Computed values

Within DFT (r2SCAN), Ac3CrN5 (space group I4/mcm) is found to have a ΔE_hull of 0.0 meV atom⁻¹, an E_coh per atom of 5.54 eV per atom, a crystallographic density Dx of 9.13 g cm⁻³ and a formation enthalpy with spin-orbit coupling of -1.316 eV per atom.
wolframite-type TaScO4 (+2% strain along the [100] axis, no transverse cell relaxation) was studied in DFT (r2SCAN), where its lowest zone-center optical phonon frequency (negative if imaginary) equals 111.8 cm^-1, its average ε∞ equals 4.662 and its zero-frequency electronic refractive index (directional average) equals 2.159.
Within DFT (r2SCAN), tetragonal Ni3ScCa2As4 (space group P-4m2) is found to have an unscreened free-electron (Drude) plasma energy of 2.81 eV, a minimum unscreened plasma energy over polarizations of 1.22 eV, an energy of the lowest plasmon mode of 16.96 eV, a percentage of solar radiation absorbed by an opaque slab of 55 %, a visible light transmittance of a 10 nm film of 38 % and an energy width ΔE of the hyperbolic window of 0.08 eV.
Within DFT (r2SCAN), monoclinic CaP7 (space group P21/c) is found to have a stiffness matrix element C44 of 26.5 GPa, a stiffness matrix element C55 of 39.3 GPa, a stiffness matrix element C66 of 32.8 GPa, a stiffness matrix element C15 of 7.8 GPa, a stiffness matrix element C25 of 8.2 GPa and a stiffness matrix element C35 of 4.1 GPa.
Within MACE-MPA-0 (machine-learned potential), rhombohedral AuAg3Se2 (space group R-3c) (remark: without LO-TO splitting) is found to have a highest-frequency Γ mode without LO–TO splitting of 210 cm^-1.
Ba2PtAu3 (space group Pmm2) was studied in DFT (r2SCAN), where its ratio of absorption cross-section to particle volume for a small sphere suspended in water at wavelengths of 400 to 700 nm equals 15 μm²/μm³ and its ratio of absorption cross-section to particle volume for a small sphere suspended in water at wavelengths of 700 to 1350 nm equals 8.0 μm²/μm³.
Within r2SCAN+rVV10, orthorhombic Al4CO4 (010) grown on monoclinic Al2O3 (100) is found to have a work of separation of 0.65 J/m2, a minimum distance across the interface d_min of 1.94 angstrom and a potential step due to the interface dipole of 0.29 eV.
TiNb5Ru10B4 (space group P4/m) was studied in DFT (r2SCAN), where its ratio of absorption cross-section to particle volume for a small sphere suspended in water at wavelengths of 400 to 700 nm equals 5.8 μm²/μm³ and its ratio of absorption cross-section to particle volume for a small sphere suspended in water at wavelengths of 700 to 1350 nm equals 1.7 μm²/μm³.
Within hybrid DFT (HSE06), the complex formed by a Ge vacancy and O-site F (VGe–FO) in rutile GeO2 (space group P42/mnm) (remark: F_O–v_Ge(+2) can rearrange into a lower defect; the host may rearrange around F_O–v_Ge(+2); a lower state of F_O–v_Ge(+2) may be missing; F_O–v_Ge can rearrange into a lower defect; shallow levels aren't counted) is found to have a most positive stable net charge of 2 e.
Mg2TaN3 (space group C2/c) was studied in DFT (r2SCAN), where its rms vibrational amplitude of N in the a direction at 298 K equals 0.064 angstrom, its N rms displacement from equilibrium along b, ⟨u_b²⟩^(1/2), at 298 K equals 0.071 angstrom and its r.m.s. amplitude of thermal vibration of N along the c-axis at T = 298 K equals 0.065 angstrom.
tetragonal VNi3 (112) grown on cubic BP (110) was studied in r2SCAN+rVV10 (remark: this method failed a lab check: work of separation), where its work of separation equals 3.62 J/m2.
triclinic W2OF8 (space group P1) was studied in r2SCAN+U+rVV10, where its vibrational Helmholtz energy A_vib at 50 K equals 58 meV atom⁻¹, its vibrational Helmholtz energy A_vib at 100 K equals 55 meV atom⁻¹, its vibrational Helmholtz energy A_vib at 200 K equals 41 meV atom⁻¹, its vibrational Helmholtz energy A_vib at 298 K equals 18 meV atom⁻¹, its vibrational Helmholtz energy A_vib at 600 K equals -88 meV atom⁻¹ and its vibrational Helmholtz energy A_vib at 1000 K equals -284 meV atom⁻¹.
Within DFT (r2SCAN), cubic TiSiO4 (space group F-43m) is found to have a minimum silicon–oxygen bond distance d_min of 1.62 angstrom and a minimum titanium–oxygen bond distance d_min of 1.80 angstrom.
Within r2SCAN+U, a neutral O vacancy (VO) in monoclinic Li10CoAs4O16 (space group Pm) (O-rich chemical potentials) is found to have an E_f of 2.77 eV.
Within r2SCAN with HSE06 band edges, Sb-site C (CSb) in cubic NiYSb (space group F-43m) (in the growth regime where the defect forms most readily) is found to have a defect formation energy ΔHD,q (q = +2, EF = EV) of 3.72 eV and a defect formation energy ΔHD,q (q = -1, EF = EV) of 4.20 eV.
tetragonal BaSiP2 (space group I-42d) was studied in hybrid DFT (HSE06), where its computed Eg (direct) equals 1.51 eV and its computed fundamental gap including spin–orbit effects equals 1.51 eV.
Within hybrid DFT (HSE06), triclinic SrVB2O6 (space group P-1) is found to have a computed band gap Eg of 2.93 eV.
cubic TlSc3B (space group Pm-3m) was studied in PBEsol with spin–orbit coupling, where its phonon energy at which the cumulative resistivity at 77 K reaches 50% of its total equals 13 meV.
trigonal Ti2HfS6 (space group P-31m) was studied in r2SCAN+rVV10, where its bulk modulus K equals 41 GPa.
monoclinic Al2La3Si4 (space group C2/m) was studied in DFT (r2SCAN), where its CIELAB lightness L* equals 76, its CIELAB a* (+ red, − green) equals 4, its CIE 1976 b* coordinate equals 11 and its CIELAB chroma equals 12.
Within DFT (r2SCAN), monoclinic Ti3ScBi3O12 (space group Pc) is found to have an average net Bader charge per Bi atom of 2.00 e, an average net Bader charge per Sc atom of 2.12 e, an average net Bader charge per Ti atom of 2.31 e and an average net Bader charge per O atom of -1.25 e.
Within hybrid DFT (HSE06), monoclinic C8H6Cl2Cu2N4 (space group P21/c) is found to have a computed band gap Eg of 1.71 eV.
Within r2SCAN+rVV10, Ba3Bi2Se6 (space group C2/m) is found to have a stiffness matrix element C46 of 4.6 GPa.
rock-salt InN (biaxially strained by -2.4% in the (001) plane) was studied in SevenNet-l3i5 (machine-learned potential), where its lowest zone-center optical phonon frequency (negative if imaginary) equals 117.6 cm^-1.
amorphous SiO2–B2O3 (94.7 mol% SiO2, 5.3 mol% B2O3) was studied in r2SCAN+rVV10 (remark: a learned potential made the glass), where its amorphous limit of thermal conductivity (Cahill–Pohl) at 300 K equals 0.99 W/m·K, its high-temperature limit of the Cahill-Pohl minimum thermal conductivity equals 1.1 W/m·K, its longitudinal sound velocity equals 5.62 km s⁻¹ and its shear sound velocity equals 3.33 km s⁻¹.
Within hybrid DFT (HSE06), tetragonal AgLi2Y3 (space group P4/mmm) is found to have a volume per atom of 25.3 Å3/atom.
Within DFT (r2SCAN), monoclinic NaBS2O8 (space group P2/c) is found to have a bulk modulus K of 33 GPa.
The complex formed by Hf-site Zr and Hf-site Y (ZrHf–YHf) in monoclinic HfO2 (space group P21/c) was studied in hybrid DFT (HSE06), where its association energy for Y_{Hf}^{×} + Zr_{Hf}^{×} -> (Y_{Hf}-Zr_{Hf})^{×} (energy cost of separating the pair) equals 0.01 eV and its association energy for Y_{Hf}′ + Zr_{Hf}^{×} -> (Y_{Hf}-Zr_{Hf})′ (energy cost of separating the pair) equals 0.02 eV.
Within r2SCAN with spin–orbit coupling, p-type conduction in orthorhombic V2Te2O9 (space group Fdd2) is found to have a S at carrier concentration 1e+18 cm⁻³ and T = 900 K of 777 uV/K, a S at carrier concentration 1e+19 cm⁻³ and T = 900 K of 578 uV/K, a S at carrier concentration 1e+20 cm⁻³ and T = 900 K of 380 uV/K and a S at carrier concentration 1e+21 cm⁻³ and T = 900 K of 181 uV/K.
Within DFT (r2SCAN), orthorhombic In3RhMg (space group Cmcm) is found to have a Rh 4d PDOS per atom integrated over occupied states of 8.6, a Rh 4d-band center vs. EF (occupied states) of -2.30 eV, an In 5s PDOS per atom integrated over occupied states of 1.2, an In 5s-band center vs. EF (occupied states) of -5.40 eV, an In 5p PDOS per atom integrated over occupied states of 2.1 and an In 5p-band center vs. EF (occupied states) of -3.38 eV.
Within r2SCAN+rVV10, monoclinic TcBaTl2Br8 (space group P2/m) is found to have a volume per atom of 34.7 Å3/atom.
trigonal LaSr (space group P-3m1) (keeping the CaLa lattice) was studied in WC (remark: doubtful), where its average band velocity magnitude at EF equals 2.048 10⁵ m/s.